Simulation summary

PBEsol gives Ta<sub>6</sub>RuCo (Pm-3, #200) a cell volume per atom of 16.3 Å3/atom.
HSE06 predicts that Ba<sub>3</sub>GeO<sub>5</sub>(112) (I4/mcm, #140) (half a plane of Ba termination above O, from the bulk band edges) has a surface IP of 3.17 eV.
r2SCAN+rVV10 gives CrH3 (R-3c) an energy relative to the most stable decomposition products of 106 meV/atom.
r2SCAN predicts that NiPdSi<sub>2</sub> (P2<sub>1</sub>/m, #11) has a superconducting transition temperature for μ* = 0.10 of 0.24 K and a superconducting transition temperature for μ* = 0.16 of 0.00 K.
r2SCAN gives CrP (I4<sub>1</sub>md, #109) a crystallographic density D<sub>x</sub> of 5.671 g/cm3, an avg. NN distance r<sub>NN</sub> of 2.316 Å, a lattice parameter along the a axis of 3.025 Å and a ⟨d⟩ from the Cr site to its 6 NNs of 2.319 Å. Experiment gives CrP (Pnma) a density of 5.49 g/cm³ (X-ray).
r2SCAN predicts that the (01-12) surface of Li4ZnGa2 (R-3m) has a work function φ of 3.09 eV.
r2SCAN gives Cs<sub>2</sub>TlInF<sub>6</sub> (Fm-3m, #225) a ΔH<sub>f</sub> of -2.77 eV/atom.
r2SCAN+rVV10 gives ZnSb (P2<sub>1</sub>/c, #14) a shortest Zn–Sb bond length of 2.62 Å.
r2SCAN+rVV10 with HSE06 band edges predicts that a Dy-for-In substitution in InAsS3 (Pnma) (in the growth that favours it most) has an E<sub>form</sub> (E<sub>F</sub> at midgap) of 0.59 eV.
PET-OMat-S (machine-learned potential) gives Y<sub>3</sub>NiLiCuAl<sub>3</sub> (P-62c, #190) a ΔH<sub>f</sub> of -0.41 eV/atom.
r2SCAN predicts that LaPdAs (P6<sub>3</sub>/mmc, #194) has a phonon free energy at 50 K of 21 meV/atom, a phonon free energy at 100 K of 15 meV/atom, a phonon free energy at 200 K of -11 meV/atom, a phonon free energy at 298 K of -49 meV/atom, a phonon free energy at 600 K of -210 meV/atom and a phonon free energy at 1000 K of -482 meV/atom.
r2SCAN+rVV10 gives Sb<sub>4</sub>As<sub>3</sub>Se (Pm, #6) a crystallographic density D<sub>x</sub> of 6.39 g/cm3.
r2SCAN+rVV10 predicts that Sr<sub>2</sub>(CN<sub>2</sub>)F<sub>2</sub> (Cmce, #64) has a bulk modulus B of 76 GPa.
r2SCAN predicts that Al<sub>4</sub>Sb<sub>3</sub>As (P-43m, #215) has a bandgap at room temperature calculated with r²SCAN+rVV10 of 1.01 eV.
PBE0 gives orthorhombic Sb<sub>2</sub>Se<sub>3</sub> a T<sub>Debye</sub> of 141 K. In experiments on Sb2Se3 (Pnma), the Debye temperature is 240 K (orthorhombic).
r2SCAN with HSE06 band edges predicts that a Ta<sub>2</sub>B/α-Ga<sub>2</sub>O<sub>3</sub>(0001) stack (remark: this method failed its lab check) has an electron barrier height of 0.58 eV and a hole barrier height of 4.04 eV.
HSE06 gives ZnAu<sub>2</sub>Al (P6<sub>3</sub>/mmc, #194) (remark: without LO-TO splitting) a highest phonon wavenumber at q = 0 (without LO–TO splitting) of 285 1/cm.
HSE06 + spin-orbit coupling gives electrons in the conduction band of CoAsO<sub>4</sub> (I4<sub>1</sub>md, #109) a Seebeck coefficient at 600 K and a carrier concentration of 1e+18 cm⁻³ of -497 μV/K, a Seebeck coefficient at 600 K and a carrier concentration of 1e+19 cm⁻³ of -304 μV/K, a Seebeck coefficient at 600 K and a carrier concentration of 1e+20 cm⁻³ of -149 μV/K and a Seebeck coefficient at 600 K and a carrier concentration of 1e+21 cm⁻³ of -112 μV/K.
PET-OMat-S (machine-learned potential) gives W<sub>2</sub>RuCo (P4/mmm, #123) an elastic modulus C<sub>44</sub> of 152.0 GPa and a Poisson's ratio (Hill) of 0.328.
r2SCAN gives Ce<sub>3</sub>Y<sub>2</sub>ThN<sub>6</sub> (C2/m, #12) a ΔH<sub>f</sub> of -1.79 eV/atom.
r2SCAN with HSE06 band edges predicts that a Sc-on-Y antisite (Sc<sub>Y</sub>) in Y<sub>3</sub>ScO<sub>6</sub> (Ia-3, #206) has a donor level (+1/0) above E<sub>v</sub> of 0.76 eV, a donor level (+1/0) below E<sub>c</sub> of 4.61 eV and an acceptor level (0/-1) above E<sub>v</sub> of 5.12 eV.
r2SCAN predicts that TiNi<sub>2</sub>Rh (P4/mmm, #123) has a μ_0M_s of 0.17 T and a spin polarization at the Fermi level of -58 %.
r2SCAN gives TlCaF<sub>5</sub> (C2/c, #15) a cell volume per atom of 16.9 Å3/atom.
r2SCAN+U predicts that MgMnSi2O6 (C2/c) (at 600 K) has a frequency below which phonons contribute 50% of κ<sub>L</sub> in 100 nm grains of 114 1/cm and a frequency below which phonons contribute 90% of κ<sub>L</sub> in 100 nm grains of 534 1/cm.